{"compound": "P21/c SrNb2O6(010) on Pnma BaCl2(101)", "method": "r2SCAN+rVV10 with HSE06 band edges", "valence band offset ΔEv (positive if lower in BaCl2) [eV]": 0.300, "conduction band offset ΔEc (positive if lower in BaCl2) [eV]": -1.44}